Simulation summary

r²SCAN predicts that MnNi₆Ga intermetallic [#187] (remark: doubtful) has a unit cell volume (Z = 1) of 89.39 Å³.
MACE-MPA-0 (machine-learned potential) gives VCrRu₁₀ intermetallic [#1] a unit cell volume of 165.0 Å³, a number of formula units Z of 1 and a volume per atom of 13.75 Å³.
GGA-PBE predicts that PrLa4Co10P10 [I4/mmm] has a unit cell volume (Z = 2) of 795.0 Å³.
r²SCAN gives yttrium copper silicide (Y₃Cu₄Si₄) [#71] a unit cell volume (Z = 2) of 368.3 Å³.
r2SCAN+rVV10 predicts that VCoP [Pnma] has a unit cell volume (12 atoms) of 135.5 Å³.
HSEsol gives potassium silver telluride (KAgTe) [#187] a unit cell volume (Z = 1) of 94.74 Å³.
GGA-PBEsol gives Ni2PAs [P-6m2] a unit cell volume of 51.90 Å³ and a number of formula units Z of 1.
r²SCAN predicts that Sc5ZrCo4 [P4/mmm] has a unit cell volume (10 atoms) of 172.0 Å³ and a volume per atom of 17.20 Å³.
MACE-MPA-0 (machine-learned potential) gives magnesium cadmium zinc telluride (Mg₂CdZnTe₄) [#8] a unit cell volume (16 atoms) of 544.5 Å³.
Stillinger-Weber (force field) predicts that HgZnSeTe [#31] has a unit cell volume of 222.4 Å³ and a number of atoms in the cell of 8.
GGA-PBEsol gives Rh₂NiCu₄ intermetallic [#139] a unit cell volume of 185.6 Å³ and a number of formula units Z of 2.
r²SCAN predicts that titanium germanide (TiGe) [#216] has a unit cell volume of 196.6 Å³ and a number of formula units Z of 4.